Computed values

Task: estimate the r²SCAN+U result for Mg6NiFeO8 (magnesium nickel iron oxide) [Pmmm, no. 47].
Answer: principal component of the electric field gradient at the nickel site -2.21 ×10²¹ V/m², asymmetry parameter of the electric field gradient at Ni 0.39, Ni quadrupolar coupling constant CQ (absolute value) 8.64 MHz, highest nuclear quadrupole resonance frequency of nickel 4.43 MHz, principal component of the electric field gradient at the iron site 18.9 ×10²¹ V/m² and asymmetry parameter of the electric field gradient at Fe 0.16

Task: estimate the r²SCAN+rVV10 result for Na3GdCl6 (sodium gadolinium chloride) [R3, no. 146].
Answer: principal component of the electric field gradient at the gadolinium site 0.65 ×10²¹ V/m², asymmetry parameter of the electric field gradient at Gd 0.00, Gd quadrupolar coupling constant CQ (absolute value) 20.1 MHz and highest nuclear quadrupole resonance frequency of gadolinium 10.0 MHz

Task: estimate the HSE result for a native zinc interstitial in ZnAl2O4 spinel [Fd-3m, no. 227] (remark: further charges may be stable).
Answer: FWHM at room temperature of the luminescence from hole capture by a centre of charge +1 0.78 eV

Q: What does r²SCAN+rVV10 give for Rb2AgIrCl6 (rubidium silver iridium chloride) [Fm-3m, no. 225]?
A: The rate of change of the band gap with pressure is 16.2 meV/GPa, the calculated bandgap volume deformation potential αV is -0.66 eV, the calculated hydrostatic deformation potential of the lowest direct gap (dE/d ln V) is -0.66 eV and the bulk modulus B is 40.6 GPa.